We ran DFT-r2SCAN on In2Al2N3As (space group Cmm2) and found that its frequency of the lowest Γ-point optical mode (negative values denote imaginary frequencies) is 90.20 cm^-1.
We ran DFT-HSE06 on monoclinic calcium tungsten oxide (space group C2/c, No. 15) and found that its calculated largest E_g near the Fermi energy is 5.587 eV and its calculated energy gap between occupied and unoccupied states is 5.587 eV.
When tetragonal Bi4 Cu2 La1 Y1 (space group P4mm, No. 99) is calculated with r²SCAN+rVV10, the bare conduction-electron plasma energy E_p is 4.96 eV, the lowest principal unscreened plasma frequency is 2.48 eV, the first (lowest) plasmon energy is 13.60 eV, the solar absorptance α_s (opaque) is 43 %, the T_vis of a 10 nm film is 21 % and the width of the energy range where the principal components of Re ε differ in sign is 0.00 eV.
When orthorhombic In2 Ni1 Sc2 Sn4 (space group Cmmm, No. 65) is calculated with DFT-PBEsol, the V/N is 21.6 A^3/atom.
When monoclinic H1 P2 (space group C2/m, No. 12) is calculated with r²SCAN+rVV10 shifted to the HSE06 gap, the refractive index extrapolated to infinite wavelength is 2.62, the ion-clamped dielectric constant is 6.89, the index of refraction at 589 nm is 2.83, the zero-frequency electronic birefringence Δn(0) is 0.519, the optical anisotropy Δn (589 nm) is 0.595 and the direct absorption edge (α = 1 μm⁻¹) is 2.53 eV.
We ran DFT-r2SCAN on tetragonal Ag1 Cu1 In2 Pd2 Zr2 (space group P-4m2, No. 115) and found that its DOS at E_F is 0.37 per eV per atom.
When monoclinic Hf1 Se4 Ti1 (space group P2/m, No. 10) is calculated with r²SCAN with spin–orbit coupling (remark: The undoped crystal's own electrons and holes change the coefficient by 10 μV/K or more up to 10¹⁹ per cm³ at 300 K, up to 10²⁰ at 600 K and up to 10²⁰ at 900 K, and the second set's often at heavier doping and lower temperature too. Those values hang on the overlap, and on giving electrons and holes the same relaxation time. r2SCAN can close a real gap. HSE06 gives these bands a gap of 0.27 eV), the σ/τ (no doping, third principal direction, T = 300 K) is 0.97 ×10¹⁸ per Ω m s, the σ/τ (no doping, third principal direction, T = 600 K) is 3.1 ×10¹⁸ per Ω m s and the σ/τ (no doping, third principal direction, T = 900 K) is 6.5 ×10¹⁸ per Ω m s.
We ran DFT-HSE06 on a random alloy of Hf0.633Zr0.367S3 (space group P21/m) and found that its energy gap to the conduction band edge at the Γ point is 2.00 eV, its E_g to the CB edge at the BZ-boundary k-point (0.5, 0, 0) is 2.34 eV and its E_g to the CB edge at the BZ-boundary k-point (0.5, 0, −0.5) is 2.44 eV.
We ran PET-OMAD-S+D3(BJ) (machine-learned potential) on orthorhombic Ag1 H1 S1 (space group Aem2, No. 39) and found that its V/N is 16.6 A^3/atom.
We ran DFT-HSE06 on a neutral Ga-on-In antisite (next to 1 As and 3 N) in InGaNAs (space group Cm) (32-atom cell, from the pure elements) (remark: doubtful: it includes the strain energy of another functional's geometry) and found that its formation energy E_f is -0.02 eV.
When Pd5BiAs (space group P4/mmm) is calculated with DFT-r2SCAN, the Pd 4d partial density of states at the Fermi level per eV per Pd atom is 0.48, the Bi 6s partial density of states at the Fermi level per eV per Bi atom is 0.11, the Bi 6p partial density of states at the Fermi level per eV per Bi atom is 0.82, the As 4s partial density of states at the Fermi level per eV per As atom is 0.14 and the As 4p partial density of states at the Fermi level per eV per As atom is 0.54.
When electrons in Ca2MgAs2 (space group Cmc21) is calculated with r²SCAN with spin–orbit coupling, the max. power factor/τ (Seebeck magnitude ≥ 100 μV/K, T = 300 K) is 4.2 ×10¹⁰ W/(m K² s), the max. power factor/τ (Seebeck magnitude ≥ 100 μV/K, T = 600 K) is 12 ×10¹⁰ W/(m K² s) and the max. power factor/τ (Seebeck magnitude ≥ 100 μV/K, T = 900 K) is 26 ×10¹⁰ W/(m K² s).
We ran r²SCAN+rVV10 on triclinic C14H12Br2O2 (space group P-1, No. 2) and found that its electron DOS effective mass is 9.3 mₑ, its conduction-band effective DOS at 300 K is 7.1e+20 per cm³, its energy difference between the first and second conduction bands is 0.14 eV, its hole mass is 4.8 mₑ, its hole DOS effective mass is 4.8 mₑ and its VB effective density of states at 300 K is 2.6e+20 per cm³.
When trigonal Cs3 I1 O3 Te1 (space group P3, No. 143) is calculated with DFT-HSE06, the calculated energy band gap is 4.87 eV.
When rhombohedral Hf2 Ir3 Y2 (space group R-3m, No. 166) is calculated with DFT-r2SCAN (remark: metallic, and in good metals electrons carry most of the heat), the Pugh's ductility index (B/G) is 1.92, the longitudinal acoustic velocity is 4.00 km s⁻¹, the shear wave velocity is 2.22 km s⁻¹, the average sound velocity is 2.47 km s⁻¹, the Debye temperature (Θ_D) is 267 K and the κ_min is 0.62 W/(m K).
We ran DFT-r2SCAN on monoclinic vanadium dioxide fluoride (space group Cc, No. 9) (remark: signs depend on the cell's orientation) and found that its SHG coefficient d33 is -47.2 pm/V, its SHG coefficient d11 is -13.5 pm/V, its SHG coefficient d32 is -11.2 pm/V, its SHG coefficient d13 is 10.3 pm/V, its SHG coefficient d31 is -10.0 pm/V and its SHG coefficient d12 is -6.07 pm/V.
We ran r²SCAN+U on orthorhombic Ga2 O4 V1 (space group Imma, No. 74) and found that its mean free path at which the normalized cumulative κ_ph reaches 0.5 at 300 K in r²SCAN+U BTE calculations is 118.4 nm and its 4-phonon to total scattering rate ratio τ_4ph⁻¹/τ_tot⁻¹ for heat-carrying modes (phonon BTE, r2SCAN+U, 300 K) is 3.0 %.
When orthorhombic La4 N4 S1 Te3 Ti2 (space group Amm2, No. 38) is calculated with SevenNet-l3i5 (machine-learned potential), the V/N is 21.2 A^3/atom.
When Rb2Na4Ag2SO3 (space group Pm) is calculated with DFT-HSE06, the V/N is 21.8 A^3/atom.
When monoclinic nickel orthoarsenate (space group P21/c, No. 14) is calculated with r²SCAN+U, the bulk modulus K is 104 GPa.
We ran DFT-r2SCAN on B2 AuZn (space group Pm-3m, No. 221) and found that its phonon energy at 50% accumulation of the 77 K electrical resistivity is 3.9 meV.
We ran DFT-r2SCAN on orthorhombic Ag3 F8 Sn1 (space group C222, No. 21) and found that its average volume of silver atoms by Bader partitioning is 19.8 Å³, its average volume of tin atoms by Bader partitioning is 9.4 Å³ and its average volume of fluorine atoms by Bader partitioning is 15.7 Å³.
When trigonal Bi1 Hf1 P1 Ti1 (space group P-3m1, No. 164) is calculated with DFT-r2SCAN, the magnitude of C_Q(Ti) is 2.38 MHz, the highest NQR transition frequency for Ti is 0.511 MHz, the EFG V_zz (Bi) is -17.9 ×10²¹ V/m², the η_Q(Bi) is 0.00, the magnitude of C_Q(Bi) is 182 MHz and the highest NQR transition frequency for Bi is 30.4 MHz.
When an interstitial H atom (H_i) in tetragonal potassium hexabromoselenate(IV) (space group P4/mnc, No. 128) is calculated with r²SCAN+rVV10 with HSE06 band edges, the E_ZPL (hole capture, initial charge 0) is 1.35 eV, the reorganization energy for hole capture by the q = 0 defect is 0.86 eV, the average phonon energy ⟨ħω⟩ for hole trapping at a defect of charge 0 is 19 meV, the S (Huang–Rhys, lower bound) for h⁺ capture at q = 0 is 45.3 and the classical activation energy for non-radiative capture of a hole by the defect with charge 0 is 0.07 eV.
When Mg4S2SeTe (space group Amm2) is calculated with r²SCAN+rVV10, the V/N is 25.8 A^3/atom.
When Mn3O4 (space group Pbcm) is calculated with r²SCAN+U, the magnetic moment is 0.00 μB per atom. When Mn3O4 (I41/amd) is measured, the saturation moment per atom is 0.267 μB (in a field of 10 kOe).
We ran HSE06 with spin–orbit coupling on orthorhombic As1 In1 Se3 (space group Cmc21, No. 36) and found that its undoped Seebeck coefficient at 600 K is -392 μV/K and its undoped Seebeck coefficient at 900 K is -272 μV/K.
When orthorhombic Co6 Pd1 Ti5 (space group Cmmm, No. 65) is calculated with DFT-r2SCAN, the EFG V_zz (Pd) is 1.14 ×10²¹ V/m², the η_Q(Pd) is 0.79, the magnitude of C_Q(Pd) is 18.1 MHz and the highest NQR transition frequency for Pd is 4.97 MHz.
We ran DFT-r2SCAN on the (010) face of löllingite (iron diarsenide) (As termination above Fe) and found that its filled surface-state level above E_v is 0.39 eV and its average surface stress (f_xx + f_yy)/2 (positive in tension) is 1.0 N/m.
We ran DSH on tetragonal Ag2 Hf1 Li1 Na1 S4 (space group P-42m, No. 111) (+1% (001) biaxial strain) and found that its calculated energy band gap is 3.78 eV.
We ran r²SCAN+U on rhombohedral Ge1 Ni1 O6 Sc2 (space group R3, No. 146) and found that its E_hull is 67 meV per atom and its D_calc is 4.99 g/cm^3.
We ran r²SCAN+rVV10 shifted to the HSE06 gap on CdIn2Se4 (space group P-42m) and found that its refractive index extrapolated to infinite wavelength is 2.57, its ion-clamped dielectric constant is 6.62, its index of refraction at 589 nm is 2.88, its zero-frequency electronic birefringence Δn(0) is 0.023, its optical anisotropy Δn (589 nm) is 0.068 and its direct absorption edge (α = 1 μm⁻¹) is 1.87 eV.